Computed values

DFT-r2SCAN predicts that the Nb-Rh-Pt compound Nb3Rh2Pt (P4/mmm) has a mean Bader atomic volume of niobium of 13.5 Å³, a mean Bader atomic volume of rhodium of 17.5 Å³ and a mean Bader atomic volume of platinum of 19.3 Å³. DFT-r2SCAN predicts that lead zirconium tantalum oxide (Pb4Zr2Ta2O13) (P1) has an electron effective mass at 34° from the normal to the ac plane of 0.37 m_e, an electron effective mass me* (40° off the b-axis) of 0.41 m_e and an electron effective mass along a direction 10° from [100] of 0.45 m_e. DFT-r2SCAN predicts that Tl4CaCdO8 (R3m) has a Tl–O nearest-neighbor distance of 2.19 Å, a Ca–O nearest-neighbor distance of 2.23 Å and a Cd–O nearest-neighbor distance of 2.30 Å. DFT-r2SCAN gives copper indium vanadium sulfide (Cu2InVS4) (Ama2) a c-axis electron effective mass of 2.8 m_e, an a-axis electron effective mass of 3.7 m_e and an electron effective mass along the b axis of 7.2 m_e.